DFT results

DFT-PBEsol gives Ti2CaO5 [P-1, #2] a unit-cell volume of 195.1 Å³ and a number of formula units Z of 2.
DFT (r2SCAN) predicts that BaAu2In2 [I4/mmm] has a volume of the unit cell (10 atoms) of 262.2 Å³.
PET-OMAD-S (machine-learned potential) predicts that Si3Ge7C2 [Cm] has a volume of the conventional unit cell (24 atoms) of 430.1 Å³ and a volume per atom of 17.92 Å³.
DFT-PBEsol gives Mg2InAl3O8 [R-3m] a unit-cell volume (hexagonal axes) of 434.2 Å³, a number of formula units Z of 3 and a volume per atom of 10.34 Å³.
DFT-PBEsol gives WInO4 [Pmmm] a volume of the conventional unit cell of 146.6 Å³ and a number of atoms in the cell of 12.
DFT-PBEsol gives Na2LaBiTe3S [Pm] a unit-cell volume of 245.6 Å³, a number of atoms in the cell of 8 and a volume per atom of 30.70 Å³.
DFT (r2SCAN) gives CuY2RbSe4 [Cmcm, #63] a cell volume V (32 atoms) of 844.2 Å³.
DFT (r2SCAN) predicts that T-Al18Mn2Mg3 has a cell volume (184 atoms) of 2983 Å³ and a volume per atom of 16.21 Å³.
r2SCAN+U+rVV10 predicts that FeWCl6 [P2] has a unit cell volume (16 atoms) of 361.6 Å³.
r2SCAN+D3(BJ) predicts that Mg3BeSe2Te2 [Pmm2, #25] has a cell volume of 213.5 Å³, a number of formula units Z of 1 and a volume per atom of 26.69 Å³.
B3LYP gives Mg2SrSb2 [P-3m1, #164] a cell volume (5 atoms) of 156.3 Å³.
DFT (r2SCAN) gives PtMoHf2 [P4/mmm, #123] a cell volume V (4 atoms) of 72.10 Å³ and a volume per atom of 18.02 Å³.
rMS-RPBEl predicts that MoTa2Ti [Fm-3m, #225] has a volume of the unit cell (Z = 4) of 269.8 Å³.
DFT (r2SCAN) gives WTiO5 [Cm, #8] a unit cell volume of 184.1 Å³ and a number of atoms in the cell of 14.
DFT-PBEsol gives Pb2SiO4 [Pnma] a unit cell volume (28 atoms) of 420.5 Å³.
DFT-PBE gives SnO2 [P3121] a unit cell volume of 164.8 Å³, a number of formula units Z of 3 and a volume per atom of 18.31 Å³.
SevenNet-0+D3(BJ) (machine-learned potential) predicts that ordered Hf0.25Zr0.75O2 [C2/c, #15] has a unit-cell volume of 545.0 Å³ and a number of atoms in the cell of 48.
DFT (r2SCAN) predicts that ZnIn6Al2SnN10 [P1] has a cell volume of 279.8 Å³ and a number of formula units Z of 1.
rev-vdW-DF2 gives Mg3ICl5 [P31m, #157] a unit cell volume (9 atoms) of 224.4 Å³ and a volume per atom of 24.94 Å³.
vdW-DF2 gives InV5BC [Imm2, #44] a volume of the unit cell of 212.2 Å³ and a number of atoms in the cell of 16.
DFT (r2SCAN) gives HfTa3PbB4 [Cmcm] a unit cell volume of 490.3 Å³ and a number of atoms in the cell of 36.
SevenNet-0 (machine-learned potential) predicts that ordered Al0.5Ga1.5O3 [Cm, #8] has a unit-cell volume of 213.4 Å³, a number of atoms in the cell of 20 and a volume per atom of 10.67 Å³.
RPBE predicts that AlNiY [P-62m, #189] has a unit cell volume of 169.2 Å³ and a number of formula units Z of 3.
DFT-PBEsol predicts that FeSrO2Cl [C2/m, #12] (remark: not the ground state) has a conventional cell volume of 345.2 Å³ and a number of formula units Z of 4.